DFT results

Task: estimate the HSE result for Y2SnGeO7 (Cm).
Answer: unit cell volume (22 atoms) 328.0 Å³

Task: estimate the r²SCAN result for Sc4PtNi2Au (R-3m).
Answer: volume of the unit cell (hexagonal axes, Z = 3) 412.2 Å³ and volume per atom 17.18 Å³

Q: What does PET-OMat-S (machine-learned potential) give for TaNi (P4/nmm)?
A: The cell volume is 58.14 Å³ and the number of formula units Z is 2.

Q: What does vdW-DF3-opt1 give for TaNbC (Pmc21)?
A: The unit cell volume (12 atoms) is 165.6 Å³.

Task: estimate the r²SCAN result for CdHfN2 (P3m1).
Answer: volume of the conventional unit cell (4 atoms) 54.56 Å³

Task: estimate the r²SCAN result for NaNb6O15F (Amm2).
Answer: volume of the conventional unit cell (Z = 2) 592.9 Å³

Q: What does WC give for Ca3PbH2 (Cmcm)?
A: The conventional cell volume is 519.5 Å³ and the number of formula units Z is 4.

Q: What does r2SCAN+SOC give for Ca4Pt3 (R-3m)?
A: The cell volume (hexagonal axes, Z = 3) is 496.8 Å³.